First-principles data

formula	symmetry	method	result
CsClF<sub>6</sub>	R-3	SevenNet-l3i5 (machine-learned potential)	unit cell volume (hexagonal axes, 24 atoms) 450.2 Å³; volume per atom 18.76 Å³
cubic perovskite BaZrO<sub>3</sub>	-	AM05	unit cell volume (Z = 1) 73.61 Å³
AcAlTeO<sub>6</sub>	P-31c	DFT-r2SCAN	unit cell volume 243.9 Å³; number of atoms in the cell 18
indium gallium aluminum nitride In<sub>2</sub>GaAlN<sub>4</sub>	P3m1	DFT-PBEsol	unit cell volume 104.9 Å³; number of atoms in the cell 8
MnFe2	P-3m1	SevenNet-0 (machine-learned potential)	unit cell volume 33.79 Å³; number of formula units Z 1
Hg<sub>5</sub>S<sub>2</sub>Se<sub>2</sub>Te	Imm2	DFT-PBEsol	unit cell volume (20 atoms) 572.3 Å³; volume per atom 28.62 Å³
ZnGa<sub>2</sub>Se<sub>3</sub>S	Cm	PET-OMat-S+D3(BJ) (machine-learned potential)	unit cell volume (14 atoms) 319.3 Å³
TiPdGe	P-62m	DFT-PBEsol	unit cell volume (9 atoms) 137.2 Å³; volume per atom 15.25 Å³
HfPdAgIn intermetallic	F-43m	DFT-PBEsol	unit cell volume (16 atoms) 285.0 Å³
Ga4P3N	Amm2	GFN1-xTB (tight binding)	unit cell volume 324.5 Å³; number of formula units Z 2
Ta5AgIn4	P4/mmm	SOGGA	unit cell volume (10 atoms) 183.8 Å³; volume per atom 18.38 Å³
potassium osmium bromide K<sub>2</sub>OsBr<sub>6</sub>	C2/m	PET-OMat-S (machine-learned potential)	unit cell volume 591.9 Å³; number of atoms in the cell 18; volume per atom 32.88 Å³
Y2FeS5	Pnnm	r2SCAN+rVV10	unit cell volume (32 atoms) 619.5 Å³
Pb7CdTe8	Pmmm	GFN1-xTB (tight binding)	unit cell volume 482.9 Å³; number of formula units Z 1; volume per atom 30.18 Å³
Ga<sub>5</sub>P<sub>4</sub>As	R3m	DFT-PBEsol	unit cell volume (hexagonal axes) 617.8 Å³; number of formula units Z 3
Ga<sub>2</sub>SiTe	I-42d	DFT-r2SCAN	unit cell volume (16 atoms) 412.8 Å³
C<sub>2</sub>H<sub>6</sub>Zn	P2<sub>1</sub>/c	r2SCAN+rVV10	unit cell volume 330.1 Å³; number of atoms in the cell 36
thorium protactinium plutonium arsenide ThPaPu<sub>2</sub>As<sub>4</sub>	P2/m	r2SCAN+rVV10	unit cell volume (8 atoms) 203.4 Å³
Ba<sub>3</sub>Cu intermetallic	Cmmm	MACE-MPA-0 (machine-learned potential)	unit cell volume 426.9 Å³; number of formula units Z 2
magnesium gallium oxide Mg<sub>2</sub>Ga<sub>2</sub>O<sub>5</sub>	P-3m1	DFT-r2SCAN	unit cell volume 97.02 Å³; number of formula units Z 1; volume per atom 10.78 Å³
La<sub>4</sub>Mn<sub>2</sub>Si<sub>2</sub>H<sub>7</sub>	P4mm	DFT-r2SCAN	unit cell volume (Z = 1) 228.5 Å³
magnesium tin oxide MgSnO<sub>2</sub>	P4mm	PBE+D3(BJ)	unit cell volume 68.36 Å³; number of formula units Z 1; volume per atom 17.09 Å³
high-temperature clinoenstatite (MgSiO<sub>3</sub>)	-	DFT-r2SCAN	unit cell volume (40 atoms) 428.9 Å³
gallium indium nitride Ga<sub>5</sub>InN<sub>6</sub>	P3m1	DFT-PBEsol	unit cell volume (Z = 1) 144.2 Å³